First-principles data

Au3 Ca1 Si6 Sr2 (space group C2/m) by r2SCAN → volume of the conventional unit cell 510.5 Å³, number of atoms in the cell 24, volume per atom 21.27 Å³
spinel Ge₃N₄ by r2SCANh → volume of the conventional unit cell (Z = 8) 548.2 Å³, volume per atom 9.790 Å³